DFT-HSE06 predicts that F7RbW (R3m) has a calculated band gap of 6.5 eV. r²SCAN+rVV10 predicts that Br6MgNiRb2 (P-3m1) has a density of 4.24 g/cm³, an energy above competing phases of 19 meV/atom and a cohesive energy of 3.25 eV/atom. DFT-PBEsol gives AgCuGa (P3m1) a phonon-limited resistivity at 300 K of 9 μΩ cm. DFT-r2SCAN predicts that half-Heusler RuSbTa has a density of 11.51 g/cm³ and a cohesive energy of 6.06 eV/atom. DFT-r2SCAN gives L1₁-ordered CuPt (at 10 GPa) (remark: doubtful) a density of states within about 0.2 eV of the Fermi level of 0.375 states/eV per atom and a Drude plasma energy (along c) of 5.210 eV. r²SCAN+U gives rutile nickelous fluoride (P42/mnm) a largest atomic moment of 1.75 μB, a magnetisation of 0.00 T and a lead of parallel spins over the best other order of -20 meV per magnetic atom. In experiments on it, the ordered moment is 2 μB (rutile, for Ni). CHGNet 0.3.0 (machine-learned potential) predicts that Mo3Ir (Pm-3n) has a lowest optical phonon at the zone centre (negative if imaginary) of 67.52 cm⁻¹. Boltzmann equation in PET-MAD, on a structure that the potential relaxed and DFT didn't predicts that As2Be2Sr (P-3m1) (temperature: 300, grain: 50) has a mean lattice thermal conductivity at 300 K by the Boltzmann equation in a learned potential of 18.99 W/(m K), a lattice thermal conductivity in its best direction at 300 K by the Boltzmann equation in a learned potential of 21.93 W/(m K), a lattice thermal conductivity in its worst direction at 300 K by the Boltzmann equation in a learned potential of 13.12 W/(m K), a ratio of the best direction's lattice thermal conductivity to the worst's at 300 K by the Boltzmann equation in a learned potential of 1.67, a mean lattice thermal conductivity with one isotope of each element at 300 K by the Boltzmann equation in a learned potential of 19.17 W/(m K) and a mean width of the phonons, as a share of their frequency, at 300 K by the Boltzmann equation in a learned potential of 0.9 %. at 0 K, r²SCAN predicts that NaVO3 (Pc) has a largest clamped Pockels coefficient r of 54.07 pm/V, a largest clamped n³r of 733.6 pm/V and a clamped n³r over the permittivity along the field in the best direction of 30.71 pm/V. DFT-r2SCAN predicts that B2CSc (R-3m) has a density of 3.28 g/cm³, an energy above competing phases of 179 meV/atom, a cohesive energy of 6.50 eV/atom and a states at Fermi level of 0.23 per eV per atom. Stillinger-Weber (force field) predicts that 2H-zinc monosulfide (+1% uniaxial strain along [0001], other dimensions held) has a lowest optical phonon at the zone centre (negative if imaginary) of 82.57 cm⁻¹. DFT-r2SCAN gives C2VW (P-6m2) a lowest optical phonon at the zone centre (negative if imaginary) of 190.0 cm⁻¹, a resistivity from phonons at 300 K (in the basal plane) of 52.52 μΩ cm, a resistivity from phonons at 300 K (along c) of 160.8 μΩ cm, an electron-phonon coupling constant λ of 1.084 and an electrons' mean free path at 300 K of 2.056 nm. HSE06@PBE gives HfOS (P213) a calculated band gap of 4.1 eV. DFT-r2SCAN predicts that F6KRbSi (P4/nmm) has a calculated least direct gap of 8.42 eV. DFT-r2SCAN gives HgS2Ta (P63/mmc) a volume of 23 Å³/atom. r²SCAN+rVV10 gives ordered RuSe1.5S0.5 (P21) a volume of 17 Å³/atom. DFT-r2SCAN gives ScF3 (Pnma) (temperature: 300) a lattice thermal conductivity in its best direction at 300 K by the Boltzmann equation in r2SCAN of 5.07 W/(m K), a mean lattice thermal conductivity with one isotope of each element at 300 K by the Boltzmann equation in r2SCAN of 4.01 W/(m K), a share of the heat-carrying phonons' scattering that is by four-phonon collisions at 300 K by the Boltzmann equation in r2SCAN of 9 % and a free path beyond which half of the heat is carried at 300 K by the Boltzmann equation in r2SCAN of 5.6 nm. DFT-HSE06 predicts that Cu2LiO4Ta (C2/c) has a calculated least direct gap of 3.51 eV. DFT-PBEsol gives C2SiZr (R3m) a mean electron mass of 0.49 m_e. PET-OMAD-S (machine-learned potential) gives ordered In0.25Al0.75As (P-43m) (remark: without LO-TO splitting) a top optical phonon of 351 cm-1. DFT-PBEsol predicts that CaPt2Si2 (I4/mmm) (wavelength: 633, thickness: 10) has a mean absorption of a small sphere in water from 700 to 1350 nm of 5.5 μm² per μm³ and a mean ε2 of the transitions between bands from 800 to 2500 nm of 34.9. r²SCAN+rVV10 predicts that BrHZn (P212121) has a density of 4.20 g/cm³, an energy above competing phases of 34 meV/atom and a cohesive energy of 2.31 eV/atom. DFT-PBE predicts that Hg2Mg (Pnma) has a net moment of 0.0 μB/atom. DFT-r2SCAN gives Li2O2Pt (C2/m) an energy of formation of -1.4 eV/atom.